First-principles data

| compound | symmetry | functional | volume of the unit cell [Å³] | number of atoms in the cell | volume per atom [Å³] |
|---|---|---|---|---|---|
| LaAg2Au2 | Immm | PET-OMat-S (machine-learned potential) | 221.9 | 10 | 22.19 |